Computed values

## Ni₂MnIn intermetallic [Fm3̄m], (110) surface, top layer Ni₂MnIn, then Ni₂MnIn
r2SCAN results
work function: 4.5 eV

## C₃H₄N₉O₃Rb [P1̄]
HSE06 results
calculated least direct gap: 3.63 eV
calculated band gap with spin-orbit coupling: 3.63 eV

## Tl2Au2P2Se6 [C2/m]
r2SCAN+rVV10 results
rms displacement along one axis at 298 K (Tl): 0.205 Å
rms displacement along one axis at 298 K (Au): 0.154 Å
rms displacement along one axis at 298 K (P): 0.123 Å
rms displacement along one axis at 298 K (Se): 0.168 Å

## CuAl5S8 [F-43m]
r2SCAN results
mean Bader basin volume (Cu): 13.9 Å³
mean Bader basin volume (Al): 4.8 Å³
mean Bader basin volume (S): 26.1 Å³

## Rb2LuGaCl6 [R-3]
HSE06 results
volume: 32 Å³/atom

## TiSi(101)/Si(001) interface with Hf substituted for Ti, at a coverage of 1.69 × 10¹⁴ atoms cm⁻²
HSE06 results
remark: an idealized interface; the same calculation in r2SCAN failed its lab check
energy relative to the main interface site (in place of Ti, in the third atomic layer of TiSi): 0.00 eV
energy relative to the main interface site (in place of Ti, in the interior of TiSi): 0.02 eV

## cadmium zinc telluride (CdZnTe₂) [P3m1]
HSE06 + spin-orbit coupling results
undoped conductivity over relaxation time (900 K): 0.00060 ×10¹⁸ per Ω m s

## C₆H₈Br₂HgN₂ [P1̄]
r2SCAN+rVV10 results
energy above hull: 235 meV/atom
cohesive energy: 4.26 eV/atom
density: 3.34 g/cm³
formation energy with spin-orbit coupling: -0.143 eV/atom

## Cd₂SeTe [P4̄m2]
PBEsol results
volume: 31 Å³/atom

## praseodymium uranium selenide (Pr₂USe₅) [Pnma], (110) surface, top layer Se, then Se, Se, Se and 2 Pr
r2SCAN+rVV10 results
remark: 4f moments left out
moment within spheres of topmost atoms (U): 2.03 μB

## NaTm(SeO4)2 [P-1]
r2SCAN results
nearest neighbours (Se–O): 1.61 Å
nearest neighbours (Tm–O): 2.27 Å
nearest neighbours (Na–O): 2.28 Å

## iron chromium oxide (FeCrO₃) [C2/m]
HSE06 results
largest atomic moment: 3.74 μB
magnetisation: 0.00 T
lead of parallel spins over the best other order: -145 meV per magnetic atom

## LaIrIn₂ intermetallic [Cmcm], (010) surface, top layer La, then 2 In
r2SCAN results
tensile surface stress averaged over directions: 1.6 N/m

## cesium potassium neptunium selenide (Cs₃KNp₂Se₆) [C2/m]
r2SCAN+rVV10 shifted to the HSE06 gap results
refractive index at long wavelengths: 2.26
electronic permittivity: 5.13
refractive index at 589 nm: 2.56
birefringence at long wavelengths: 0.203
birefringence at 589 nm: 0.469
onset of direct absorption at 1 per μm: 1.92 eV

## potassium thallium yttrium fluoride (K₂TlYF₆) [R3]
r2SCAN results
electron density of states mass: 1.2 m_e
effective density of conduction states at 300 K: 3.5e+19 per cm³
distance to the next conduction band: 1.01 eV
hole mass: 3.2 m_e
hole density of states mass: 6.2 m_e
effective density of valence states at 300 K: 3.9e+20 per cm³

## potassium americium oxide (K₆AmO₆) [R3̄]
r2SCAN results
mean electron effective mass: 29.00 m_e

## bismuth indium oxide (BiInO₄) [P2/c]
r2SCAN results
elastic constant (C44): 51.1 GPa
elastic constant (C55): 69.7 GPa
elastic constant (C66): 82.6 GPa
elastic constant (C15): 3.9 GPa
elastic constant (C25): -1.2 GPa
elastic constant (C35): 13.2 GPa

## zinc chromium protactinium oxide (ZnCr₂PaO₈) [F222]
r2SCAN+U results
net magnetic moment: 0.2 μB/atom

## a-La₀.₆Zn₀.₄O₁.₃/GaN interface
dielectric-dependent PBE0 results
remark: a learned potential made the glass
calculated insulator gap: 4.547 eV

## C₉H₂₄CoNP₂S [P1̄]
r2SCAN+rVV10 results
energy above hull: 123 meV/atom
cohesive energy: 3.99 eV/atom
density: 1.45 g/cm³

## cubic calcium titanate [Pm3̄m]
rVV10 results
calculated band gap: 1.9 eV
experiment: CaTiO3 (Pnma): band gap = 3.62 eV

## cesium copper zirconium sulfide (CsCuZrS₃) [Cmcm]
DD-RSH-CAM with spin-orbit coupling results
calculated excess of the least direct gap over the band gap by DD-RSH-CAM: 0.00 eV

## zirconium diphosphide [Pnma]
r2SCAN results
absorption of a small sphere in water (400 to 700 nm): 7.4 μm²/μm³
absorption of a small sphere in water (700 to 1350 nm): 3.6 μm²/μm³

## rubidium hexachlorostannate [Fm3̄m]
r2SCAN+rVV10 results
elastic constant (C11): 27.2 GPa
elastic constant (C12): 13.7 GPa
elastic constant (C44): 12.9 GPa

## ZrTa₅Ru₆ intermetallic [P2/m], Mössbauer hyperfine parameters of 99Ru
r2SCAN results
mean isomer shift against Ru metal: -0.02 mm/s

## calcium protactinium sulfide (Ca₂PaS₄) [Pbam]
r2SCAN shifted to the HSE06 gap results
refractive index at long wavelengths: 2.23
electronic permittivity: 4.96
refractive index at 589 nm: 2.35
birefringence at long wavelengths: 0.031
birefringence at 589 nm: 0.047
onset of direct absorption at 1 per μm: 2.25 eV

## TmAgSn intermetallic [P6₃mc]
r2SCAN results
elastic constant (C11): 150 GPa
elastic constant (C12): 75.5 GPa
elastic constant (C13): 41.3 GPa
elastic constant (C33): 125 GPa
elastic constant (C44): 52.7 GPa

## yttrium fluorocarbonate [P6̄2m]
r2SCAN results
field gradient Vzz (Y): 1.41 ×10²¹ V/m²
field gradient's asymmetry (Y): 0.33
field gradient Vzz (C): 3.27 ×10²¹ V/m²
field gradient's asymmetry (C): 0.04

## 1L-GaSe/Au(111) interface
r2SCAN+rVV10 results
unrelaxed work of separation: 0.478 J/m²
spacing: 3.039 Å
work function of the contact: 5.321 eV
change of vacuum level on adding the sheet: -0.915 eV

## Ba2InO3I [P4/nmm]
r2SCAN shifted to the HSE06 gap + spin-orbit coupling results
calculated onset above band gap: 0.31 eV
onset of direct absorption at 10 per μm: 4.36 eV
direct absorption at 589 nm: 0.00 per μm
efficiency of an ideal solar cell 0.5 μm thick by direct absorption: 5.6 %

## zinc-blende InP [F-43m], Be on In's site next to Mg on In's site
HSE06 results
net spin moment (charge 0): 0 μB
net spin moment (charge -2): 0 μB

## Ca4PCl5 [C2/m], -2% uniaxial strain along [100]
PBEsol results
lowest optical phonon at the zone centre (negative if imaginary): 55.97 cm⁻¹
mean electronic relative permittivity: 3.676
long-wavelength refractive index (mean over directions): 1.917